Q: What does WC give for ScTaO4 (Cmmm)?
A: The unit-cell volume (12 atoms) is 141.2 Å³.

Task: estimate the r2SCAN meta-GGA result for CsLaP4O12 (P21).
Answer: unit-cell volume 594.4 Å³, number of atoms in the cell 36 and volume per atom 16.51 Å³

Q: What does PBE+D3(BJ) give for ScAl2P2As (P-6m2)?
A: The unit-cell volume (Z = 1) is 145.3 Å³ and the volume per atom is 24.22 Å³.

Task: estimate the r2SCAN meta-GGA result for Ge3Pb5 (Fmm2).
Answer: unit-cell volume (Z = 4) 1093 Å³ and volume per atom 34.17 Å³

Q: What does r2SCAN meta-GGA give for CsLi5Bi2 (P3m1)?
A: The unit-cell volume is 231.1 Å³ and the number of formula units Z is 1.

Q: What does PET-OMat-S (machine-learned potential) give for Zr2VCu3 (P4/mmm)?
A: The unit-cell volume (Z = 1) is 95.45 Å³.

Task: estimate the r2SCAN meta-GGA result for CsRbPb2STe2 (Cm).
Answer: unit-cell volume (14 atoms) 606.1 Å³

Task: estimate the DFT (PBEsol) result for Ti2IrSi2 (Immm).
Answer: unit-cell volume (10 atoms) 145.4 Å³

Task: estimate the r2SCAN+rVV10 result for Rb2Nd2NpS6 (C2/m).
Answer: unit-cell volume 679.8 Å³ and number of formula units Z 2

Q: What does r2SCANh give for GeTa2O6 (P1)?
A: The unit-cell volume (Z = 1) is 127.2 Å³ and the volume per atom is 14.13 Å³.

Q: What does HSE06 hybrid DFT give for Sr3CaSn2O8 (Amm2)?
A: The unit-cell volume (28 atoms) is 408.0 Å³ and the volume per atom is 14.57 Å³.

Task: estimate the r2SCAN meta-GGA result for Nb4MnFeGe (P2/m).
Answer: unit-cell volume (Z = 1) 110.0 Å³